LaSbP2 in #8; r2SCAN meta-GGA; La 5d PDOS at E_F (states/eV/La atom): 0.003; La 4f PDOS at E_F (states/eV/La atom): 0.002; Sb 5s PDOS at E_F (states/eV/Sb atom): 0.003; Sb 5p PDOS at E_F (states/eV/Sb atom): 0.012; P 3p PDOS at E_F (states/eV/P atom): 0.007
BaSrMgNbO6 in F-43m; r2SCAN meta-GGA; Ba 5d PDOS at E_F (states/eV/Ba atom): 0.028; Sr 4d PDOS at E_F (states/eV/Sr atom): 0.042; Nb 4d PDOS at E_F (states/eV/Nb atom): 0.013; O 2p PDOS at E_F (states/eV/O atom): 0.62
magnesium rhodium iridium boride Mg2RhIr5B2 in #127; r2SCAN meta-GGA; Rh 4d PDOS at E_F (states/eV/Rh atom): 1.57; Ir 5d PDOS at E_F (states/eV/Ir atom): 0.55; B 2p PDOS at E_F (states/eV/B atom): 0.16
La-Au-Zn compound La3Au2Zn4 in #12; r2SCAN meta-GGA; La 5d PDOS at E_F (states/eV/La atom): 1.12; La 4f PDOS at E_F (states/eV/La atom): 0.16; Au 5d PDOS at E_F (states/eV/Au atom): 0.063; Zn 3d PDOS at E_F (states/eV/Zn atom): 0.008
LaAu9Ga3 in C2/m; r2SCAN meta-GGA; La 5d PDOS at E_F (states/eV/La atom): 0.67; La 4f PDOS at E_F (states/eV/La atom): 0.083; Au 5d PDOS at E_F (states/eV/Au atom): 0.084; Ga 4s PDOS at E_F (states/eV/Ga atom): 0.11; Ga 4p PDOS at E_F (states/eV/Ga atom): 0.29
Pd-Sn-Bi compound Pd8Sn2Bi in #12; r2SCAN meta-GGA; Pd 4d PDOS at E_F (states/eV/Pd atom): 0.29; Sn 5s PDOS at E_F (states/eV/Sn atom): 0.12; Sn 5p PDOS at E_F (states/eV/Sn atom): 0.36; Bi 6s PDOS at E_F (states/eV/Bi atom): 0.080; Bi 6p PDOS at E_F (states/eV/Bi atom): 0.51
Hf3MnB7 in Cmcm; r2SCAN meta-GGA; Hf 5d PDOS at E_F (states/eV/Hf atom): 0.31; Mn 3d PDOS at E_F (states/eV/Mn atom): 0.73; B 2p PDOS at E_F (states/eV/B atom): 0.068
WMoTeSe2S in #156; r²SCAN+rVV10; W 5d PDOS at E_F (states/eV/W atom): 0.039; Mo 4d PDOS at E_F (states/eV/Mo atom): 0.094; Te 5s PDOS at E_F (states/eV/Te atom): 0.00; Te 5p PDOS at E_F (states/eV/Te atom): 0.21; Se 4p PDOS at E_F (states/eV/Se atom): 0.00; S 3p PDOS at E_F (states/eV/S atom): 0.011
molybdenum chromium boride MoCrB in #62; r2SCAN meta-GGA; Mo 4d PDOS at E_F (states/eV/Mo atom): 0.67; Cr 3d PDOS at E_F (states/eV/Cr atom): 1.07; B 2p PDOS at E_F (states/eV/B atom): 0.087
Mg-Zr-Ir compound MgZr2Ir2 in #71; r2SCAN meta-GGA; Zr 4d PDOS at E_F (states/eV/Zr atom): 1.05; Ir 5d PDOS at E_F (states/eV/Ir atom): 0.33
nickel cobalt sulfide Ni6Co3S8 in #44; r2SCAN meta-GGA; Ni 3d PDOS at E_F (states/eV/Ni atom): 0.77; Co 3d PDOS at E_F (states/eV/Co atom): 0.77; S 3p PDOS at E_F (states/eV/S atom): 0.40
La-Au-Ga-Al compound La2Au3GaAl4 in #115; r2SCAN meta-GGA; La 5d PDOS at E_F (states/eV/La atom): 0.69; La 4f PDOS at E_F (states/eV/La atom): 0.079; Au 5d PDOS at E_F (states/eV/Au atom): 0.074; Ga 4s PDOS at E_F (states/eV/Ga atom): 0.038; Ga 4p PDOS at E_F (states/eV/Ga atom): 0.22; Al 3p PDOS at E_F (states/eV/Al atom): 0.28
Nb-Au-Zn compound Nb3AuZn in #198; r2SCAN meta-GGA; Nb 4d PDOS at E_F (states/eV/Nb atom): 0.96; Au 5d PDOS at E_F (states/eV/Au atom): 0.14; Zn 3d PDOS at E_F (states/eV/Zn atom): 0.020
Ta-Ru compound Ta5Ru3 in #65; r2SCAN meta-GGA; Ta 5d PDOS at E_F (states/eV/Ta atom): 0.42; Ru 4d PDOS at E_F (states/eV/Ru atom): 0.52
LaCu4AsP2 in #129; r2SCAN meta-GGA; La 5d PDOS at E_F (states/eV/La atom): 0.22; La 4f PDOS at E_F (states/eV/La atom): 0.081; Cu 3d PDOS at E_F (states/eV/Cu atom): 0.061; As 4s PDOS at E_F (states/eV/As atom): 0.008; As 4p PDOS at E_F (states/eV/As atom): 0.23; P 3p PDOS at E_F (states/eV/P atom): 0.12
Al6C3N2 in #166; r2SCAN meta-GGA; Al 3p PDOS at E_F (states/eV/Al atom): 0.016; C 2p PDOS at E_F (states/eV/C atom): 0.12; N 2p PDOS at E_F (states/eV/N atom): 0.005
Ba-Zn-In compound Ba3Zn2In4 in #12; r2SCAN meta-GGA; Ba 5d PDOS at E_F (states/eV/Ba atom): 0.23; Zn 3d PDOS at E_F (states/eV/Zn atom): 0.002; In 5s PDOS at E_F (states/eV/In atom): 0.023; In 5p PDOS at E_F (states/eV/In atom): 0.16
Hf-Ag-In compound Hf4AgIn5 in #123; r2SCAN meta-GGA; Hf 5d PDOS at E_F (states/eV/Hf atom): 0.84; Ag 4d PDOS at E_F (states/eV/Ag atom): 0.042; In 5s PDOS at E_F (states/eV/In atom): 0.033; In 5p PDOS at E_F (states/eV/In atom): 0.21
scandium manganese phosphide ScMnP in #62; r2SCAN meta-GGA; Sc 3d PDOS at E_F (states/eV/Sc atom): 0.21; Mn 3d PDOS at E_F (states/eV/Mn atom): 0.43; P 3p PDOS at E_F (states/eV/P atom): 0.037
Pd8B2As in #12; r2SCAN meta-GGA; Pd 4d PDOS at E_F (states/eV/Pd atom): 0.30; B 2p PDOS at E_F (states/eV/B atom): 0.29; As 4s PDOS at E_F (states/eV/As atom): 0.051; As 4p PDOS at E_F (states/eV/As atom): 0.53
rhombohedral Cu9S5; r2SCAN meta-GGA; Cu 3d PDOS at E_F (states/eV/Cu atom): 0.26; S 3p PDOS at E_F (states/eV/S atom): 0.42
MnVSe4 in C2/m; r²SCAN+rVV10; Mn 3d PDOS at E_F (states/eV/Mn atom): 0.095; V 3d PDOS at E_F (states/eV/V atom): 0.75; Se 4p PDOS at E_F (states/eV/Se atom): 0.24
W-Mo compound W5Mo11 in #6; r2SCAN meta-GGA; W 5d PDOS at E_F (states/eV/W atom): 0.40; Mo 4d PDOS at E_F (states/eV/Mo atom): 0.49
Sr-Ca-Ir-Pt compound Sr2Ca6IrPt in #225; r2SCAN meta-GGA; Sr 4d PDOS at E_F (states/eV/Sr atom): 1.12; Ca 3d PDOS at E_F (states/eV/Ca atom): 0.40; Ir 5d PDOS at E_F (states/eV/Ir atom): 0.26; Pt 5d PDOS at E_F (states/eV/Pt atom): 0.11
titanium copper germanide Ti2CuGe2 in #12; r2SCAN meta-GGA; Ti 3d PDOS at E_F (states/eV/Ti atom): 1.09; Cu 3d PDOS at E_F (states/eV/Cu atom): 0.12; Ge 4s PDOS at E_F (states/eV/Ge atom): 0.010; Ge 4p PDOS at E_F (states/eV/Ge atom): 0.12
Fe-Co compound Fe6Co in #12; r2SCAN meta-GGA; Fe 3d PDOS at E_F (states/eV/Fe atom): 0.53; Co 3d PDOS at E_F (states/eV/Co atom): 0.17
Zn-Ga-Sn compound ZnGa2Sn2 in #127; r2SCAN meta-GGA; Zn 3d PDOS at E_F (states/eV/Zn atom): 0.008; Ga 4s PDOS at E_F (states/eV/Ga atom): 0.063; Ga 4p PDOS at E_F (states/eV/Ga atom): 0.40; Sn 5s PDOS at E_F (states/eV/Sn atom): 0.069; Sn 5p PDOS at E_F (states/eV/Sn atom): 0.41
Ba-Au-Zn-Sn compound Ba2AuZnSn2 in #187; r2SCAN meta-GGA; Ba 5d PDOS at E_F (states/eV/Ba atom): 0.39; Au 5d PDOS at E_F (states/eV/Au atom): 0.19; Zn 3d PDOS at E_F (states/eV/Zn atom): 0.008; Sn 5s PDOS at E_F (states/eV/Sn atom): 0.018; Sn 5p PDOS at E_F (states/eV/Sn atom): 0.96
Li-Rh-Al compound LiRhAl2 in #225; r2SCAN meta-GGA; Rh 4d PDOS at E_F (states/eV/Rh atom): 0.43; Al 3p PDOS at E_F (states/eV/Al atom): 0.39
Ca-Zn-Ga compound Ca2Zn15Ga2 in #166; r2SCAN meta-GGA; Ca 3d PDOS at E_F (states/eV/Ca atom): 0.43; Zn 3d PDOS at E_F (states/eV/Zn atom): 0.006; Ga 4s PDOS at E_F (states/eV/Ga atom): 0.034; Ga 4p PDOS at E_F (states/eV/Ga atom): 0.25
La-Mg-Zn compound La4MgZn in #123; r2SCAN meta-GGA; La 5d PDOS at E_F (states/eV/La atom): 0.71; La 4f PDOS at E_F (states/eV/La atom): 0.085; Zn 3d PDOS at E_F (states/eV/Zn atom): 0.009
Sc-Zr-Fe compound ScZr3Fe8 in #160; r2SCAN meta-GGA; Sc 3d PDOS at E_F (states/eV/Sc atom): 0.29; Zr 4d PDOS at E_F (states/eV/Zr atom): 0.50; Fe 3d PDOS at E_F (states/eV/Fe atom): 0.39